DFT results

| compound | space group | system | functional | remark | result |
|---|---|---|---|---|---|
| rhombohedral Li₃Rh₃GeO₈ | R3̄m | - | r2SCAN meta-GGA | - | principal EFG component Vzz at the Ge site 3.46 ×10²¹ V/m²; asymmetry parameter η of the Ge EFG tensor 0.00; Ge quadrupolar coupling constant CQ (absolute value) 16.4 MHz; maximum germanium nuclear quadrupole resonance (NQR) frequency 2.73 MHz |
| tetragonal AuInAl | P4/nmm | - | r2SCAN meta-GGA | - | shear modulus μ 34.2 GPa; Young's modulus 91.7 GPa; Poisson's coefficient ν 0.34; crystal density 9.10 g/cc; bulk modulus (K) 94.8 GPa; universal anisotropy index A^U 0.28 |
| monoclinic La₃Ag₃Al | C2/m | - | r2SCAN meta-GGA | - | Al 3p PDOS per atom integrated over occupied states 2.3; EF-referenced center of mass of the occupied Al 3p partial DOS -1.93 eV |
| glassy As₃₉Ge₂₆S₃₅ | - | - | r2SCAN+rVV10 | a learned potential made the glass; this method failed its lab check; its conductivities tend to be low | Allen–Feldman thermal conductivity κAF at T = 600 K 0.204 W m-1 K-1 |
| orthorhombic TiTaCNBr₂ | Pmm2 | - | r2SCAN meta-GGA | - | bulk modulus B 38 GPa |
| hexagonal Zr₃Ta₂Ge₃ | P6₃/mcm | - | r2SCAN meta-GGA | - | Ta quadrupolar coupling constant CQ (absolute value) 1272 MHz; maximum tantalum nuclear quadrupole resonance (NQR) frequency 273 MHz; principal EFG component Vzz at the Ge site 5.87 ×10²¹ V/m²; asymmetry parameter η of the Ge EFG tensor 0.13; Ge quadrupolar coupling constant CQ (absolute value) 27.8 MHz; maximum germanium nuclear quadrupole resonance (NQR) frequency 4.63 MHz |
| tetragonal URh₂Ge₂(101) | I4/mmm | U termination above Rh | r2SCAN meta-GGA | - | work function φ 2.53 eV |
| tetragonal tribarium silicate | I4/mcm | - | HSE06+BSE | - | Eb^exc of the direct-exciton ground state 0.593 eV; real part of the complex refractive index at 589 nm with excitonic effects 1.980 |
| glassy Sn₀.₄Zn₀.₂₉Al₀.₁₈Ga₀.₁₃O₁.₅₅₅ | - | - | r2SCAN with HSE06's shift | a learned potential made the glass | n (λ = 633 nm) 1.960 |
| rhombohedral lanthanum aluminium oxide | - | C hopping between interstitial positions, q = -2 | r2SCAN meta-GGA | - | Em (3D) 2.13 eV |
| BaTiN2 | P4/nmm | at 300 K | r2SCAN meta-GGA | - | ω at 50% κph accumulation 65 cm-1; ω at 90% κph accumulation 398 cm-1 |
| La3Pd | Cmcm | (110) surface, 3.7 Å film | HSE12 | - | DOS near EF (about ±0.4 eV) 1.288 states/eV per atom |